Computed values

compound & space group & functional & result & experimental value \\
\hline
BeSnSb2 & I-42d & r2SCAN+rVV10 & high-frequency edge of the phonon DOS 495 1/cm; zone-center wavenumber ν_LO of the highest longitudinal mode 495 1/cm; average phonon frequency 204 1/cm; θ_D (from mean phonon frequency) 392 K; largest gap in the phonon spectrum 231 1/cm; phonon zero-point energy E_ZP 38.0 meV atom⁻¹ & - \\
Y2MnTe4 & Fd-3m & r2SCAN+rVV10 & high-frequency edge of the phonon DOS 205 1/cm; zone-center wavenumber ν_LO of the highest longitudinal mode 205 1/cm; average phonon frequency 114 1/cm; θ_D (from mean phonon frequency) 219 K; largest gap in the phonon spectrum 10 1/cm; phonon zero-point energy E_ZP 21.3 meV atom⁻¹ & - \\
C2H10N2O12S4Zn3 & C2/c & r2SCAN+rVV10 & high-frequency edge of the phonon DOS 3339 1/cm; zone-center wavenumber ν_LO of the highest longitudinal mode 3339 1/cm; average phonon frequency 870 1/cm; θ_D (from mean phonon frequency) 1669 K; largest gap in the phonon spectrum 1410 1/cm; phonon zero-point energy E_ZP 161.8 meV atom⁻¹ & - \\
Pb4(CO3)Cl6·H2O & P2_1/m & r2SCAN+rVV10 & high-frequency edge of the phonon DOS 3589 1/cm; zone-center wavenumber ν_LO of the highest longitudinal mode 3589 1/cm & - \\
In7Te10 & R32 & r2SCAN+rVV10 & high-frequency edge of the phonon DOS 198 1/cm; average phonon frequency 104 1/cm; θ_D (from mean phonon frequency) 200 K; largest gap in the phonon spectrum 19 1/cm; phonon zero-point energy E_ZP 19.4 meV atom⁻¹; gravimetric heat capacity at constant volume (298 K) 0.198 kJ/(kg K) & - \\
Ti3Cu4 & I4/mmm & r²SCAN & high-frequency edge of the phonon DOS 322 1/cm & - \\
Cd2SeS & P-4m2 & r2SCAN+rVV10 & high-frequency edge of the phonon DOS 289 1/cm; zone-center wavenumber ν_LO of the highest longitudinal mode 284 1/cm; average phonon frequency 149 1/cm; θ_D (from mean phonon frequency) 286 K; largest gap in the phonon spectrum 45 1/cm; phonon zero-point energy E_ZP 27.7 meV atom⁻¹ & - \\
Fe3(BO3)2 & Pnnm & r2SCAN+U & high-frequency edge of the phonon DOS 1386 1/cm; zone-center wavenumber ν_LO of the highest longitudinal mode 1385 1/cm; average phonon frequency 481 1/cm; θ_D (from mean phonon frequency) 923 K; largest gap in the phonon spectrum 240 1/cm; phonon zero-point energy E_ZP 89.5 meV atom⁻¹ & - \\
ordered Sr0.75Ca0.25O & Pm-3m & r²SCAN & high-frequency edge of the phonon DOS 494 1/cm; zone-center wavenumber ν_LO of the highest longitudinal mode 494 1/cm; average phonon frequency 231 1/cm; θ_D (from mean phonon frequency) 443 K; largest gap in the phonon spectrum 0 1/cm; phonon zero-point energy E_ZP 43.0 meV atom⁻¹ & - \\
Y2FeCrO6 & P2_1/c & r2SCAN+U & high-frequency edge of the phonon DOS 674 1/cm; average phonon frequency 352 1/cm; θ_D (from mean phonon frequency) 675 K; largest gap in the phonon spectrum 62 1/cm; phonon zero-point energy E_ZP 65.4 meV atom⁻¹; gravimetric heat capacity at constant volume (298 K) 0.506 kJ/(kg K) & - \\
FeAuO4 & I4_1md & r2SCAN+U & high-frequency edge of the phonon DOS 694 1/cm; average phonon frequency 374 1/cm; θ_D (from mean phonon frequency) 718 K; largest gap in the phonon spectrum 142 1/cm; phonon zero-point energy E_ZP 69.6 meV atom⁻¹; gravimetric heat capacity at constant volume (298 K) 0.353 kJ/(kg K) & - \\
GeO2 & Ama2 & r²SCAN & high-frequency edge of the phonon DOS 968 1/cm; zone-center wavenumber ν_LO of the highest longitudinal mode 968 1/cm; average phonon frequency 427 1/cm; θ_D (from mean phonon frequency) 820 K; largest gap in the phonon spectrum 234 1/cm; phonon zero-point energy E_ZP 79.5 meV atom⁻¹ & GeO2 (amorphous): Debye temperature = 307 K (from elastic constants, sound velocities) \\